r2SCAN+rVV10 run on Zr2RhGe in P21/m finished: unit cell volume = 149.9 Å³, number of atoms in the cell = 8, volume per atom = 18.73 Å³